Calculated properties

Task: estimate the DFT (r2SCAN) result for Sc5Se4 (I4/m).
Answer: bulk resistivity times mean free path along the axis where the product is largest 49.5 ×10⁻¹⁶ Ω m²

Task: estimate the DFT (r2SCAN) result for Nb4Rh3Ir (Pmmm).
Answer: bulk resistivity times mean free path along the axis where the product is largest 8.39 ×10⁻¹⁶ Ω m²

Task: estimate the DFT (r2SCAN) result for ZrTi3As4 (P3m1).
Answer: bulk resistivity times mean free path along the axis where the product is largest 37.9 ×10⁻¹⁶ Ω m²

Q: What does DFT (r2SCAN) give for Sr2Pd4Sb3P (P-4m2)?
A: The bulk resistivity times mean free path along the axis where the product is largest is 52.1 ×10⁻¹⁶ Ω m².

Task: estimate the DFT (r2SCAN) result for TiNbMoZn (P4mm).
Answer: bulk resistivity times mean free path along the axis where the product is largest 12.5 ×10⁻¹⁶ Ω m²

Task: estimate the DFT (r2SCAN) result for Au2Mg6Pt (P-62m).
Answer: bulk resistivity times mean free path along the axis where the product is largest 14.1 ×10⁻¹⁶ Ω m²

Task: estimate the DFT (r2SCAN) result for Ca2Pd3CuSi4 (P-4m2).
Answer: bulk resistivity times mean free path along the axis where the product is largest 21.5 ×10⁻¹⁶ Ω m²

Task: estimate the DFT (r2SCAN) result for Ag2Sr (P6/mmm).
Answer: bulk resistivity times mean free path along the axis where the product is largest 23.7 ×10⁻¹⁶ Ω m²

Task: estimate the DFT (r2SCAN) result for Ga3Ti2 (P4/m).
Answer: bulk resistivity times mean free path along the axis where the product is largest 19.4 ×10⁻¹⁶ Ω m²

Q: What does DFT (r2SCAN) give for Ag8Sc3 (C2/m)?
A: The bulk resistivity times mean free path along the axis where the product is largest is 37.0 ×10⁻¹⁶ Ω m².

Task: estimate the DFT (r2SCAN) result for AgAuBaZn2 (Imm2).
Answer: bulk resistivity times mean free path along the axis where the product is largest 20.2 ×10⁻¹⁶ Ω m²

Q: What does DFT (r2SCAN) give for CaGe6Ir4 (I-42m)?
A: The bulk resistivity times mean free path along the axis where the product is largest is 179 ×10⁻¹⁶ Ω m².

Task: estimate the DFT (r2SCAN) result for Mg3Pt (P63cm).
Answer: bulk resistivity times mean free path along the axis where the product is largest 14.9 ×10⁻¹⁶ Ω m²

Q: What does DFT (r2SCAN) give for Ag5Cu2 (I4/mmm)?
A: The bulk resistivity times mean free path along the axis where the product is largest is 9.08 ×10⁻¹⁶ Ω m².

Q: What does DFT (r2SCAN) give for Ti4CuAlC2 (P-6m2)?
A: The bulk resistivity times mean free path along the axis where the product is largest is 32.0 ×10⁻¹⁶ Ω m² and the transport spin polarization P_t is 16 %.

Task: estimate the DFT (r2SCAN) result for Ba4InIr (C2/c).
Answer: bulk resistivity times mean free path along the axis where the product is largest 74.5 ×10⁻¹⁶ Ω m² and transport spin polarization P_t 18 %